DFT results

Task: estimate the r²SCAN result for Nb₃V₃Ir₂ (Pmm2).
Answer: worst-axis resistivity scaling figure of merit ρ_0 × λ 14.4 ×10⁻¹⁶ Ω m²

Q: What does r2SCAN+rVV10 give for Y₂Bi (Pnma)?
A: The DOS at the Fermi level is 0.49 per eV per atom.

Task: estimate the r2SCAN+SOC result for a neutral N vacancy (next to 3 Mo and 3 Ti) in HfTi₂MoN₄ (P3̄m1) (32-site supercell).
Answer: DOS near E_F (about ±0.4 eV) 0.516 states/eV per atom

Task: estimate the r2SCAN+U result for CaLaFeTaO₆ (Pc).
Answer: maximum local magnetic moment 3.45 Bohr magnetons, μ_0M_s 0.00 T and energy by which FM order is favored over the best competing order -5 meV per magnetic atom

Task: estimate the r²SCAN result for Y2RuAl3 (R-3m).
Answer: EFG tensor eigenvalue V_zz for Y 3.92 ×10²¹ V/m², electric field gradient asymmetry η at the yttrium nucleus 0.00, EFG tensor eigenvalue V_zz for Ru 3.12 ×10²¹ V/m², electric field gradient asymmetry η at the ruthenium nucleus 0.00, unsigned quadrupole coupling constant (QCC) of Ru 34.7 MHz and highest Ru NQR frequency 10.4 MHz

Task: estimate the r²SCAN result for Ni2Pd5Al (Pbam).
Answer: mean Bader basin volume V_Bader of Ni 11.1 Å^3, mean Bader basin volume V_Bader of Pd 16.5 Å^3 and mean Bader basin volume V_Bader of Al 5.6 Å^3

Q: What does PBEsol + SOC give for Sr₃Ir₄Sn₄ (I4̄3m)?
A: The superconducting gap Δ is 0.36 meV, the relative spread of SC gap values is 21 %, the London penetration depth λ_L is 130 nm, the coherence length is 70 nm, the electronic specific heat coefficient γ including electron-phonon enhancement is 38 mJ/(K² mol of formula units) and the density of states at the Fermi level for both spins is 0.90 per eV per atom.

Q: What does r²SCAN give for Y₃Ni₄Ga₂ (C2/m)?
A: The bulk modulus is 104 GPa.

Task: estimate the GGA-PBEsol result for InGaBP₃ (P6₃mc) (-3% (0001) biaxial strain).
Answer: wavenumber of the lowest-lying optical phonon at the Brillouin zone centre (negative if imaginary) 35.96 cm⁻¹

Q: What does HSE give for a substitutional N impurity at the S site in Bi₃In₄S₁₀ (P1̄) (lattice site 2i, frac. coords [0.37, 0.52, 0.9]) (remark: further charges may be stable)?
A: The (+3/-1) CTL above the VBM is 0.55 eV and the (+3/-1) CTL below the CBM is 1.03 eV.

Task: estimate the r²SCAN result for Ca₂ScAg₃ (P4/mmm).
Answer: worst-axis resistivity scaling figure of merit ρ_0 × λ 16.2 ×10⁻¹⁶ Ω m²

Q: What does r2SCAN+rVV10 give for a neutral F vacancy (1-fold site) in Pb7F12Cl2 (P-6) (42-atom cell)?
A: The total spin magnetic moment of the cell is 1 Bohr magnetons and the largest local magnetic moment (spin contribution) is 0.102 Bohr magnetons.